Simulation summary

[r2SCAN + spin-orbit coupling] monoclinic CuHgInTe3 (Cm, monoclinic), conduction electrons (remark: The undoped crystal's own electrons and holes change the coefficient by 10 μV/K or more up to 10¹⁸ per cm³ at 300 K, up to 10¹⁸ at 600 K and up to 10¹⁹ at 900 K, and the second set's often at heavier doping and lower temperature too. Those values hang on the gap, and on giving electrons and holes the same relaxation time. r2SCAN usually makes a gap too narrow. HSE06 gives these bands a gap of 0.34 eV): absolute Seebeck coefficient S(T = 600 K) at doping level N = 1e+18 cm⁻³ = -76 μV/K, absolute Seebeck coefficient S(T = 600 K) at doping level N = 1e+19 cm⁻³ = -94 μV/K, absolute Seebeck coefficient S(T = 600 K) at doping level N = 1e+20 cm⁻³ = -109 μV/K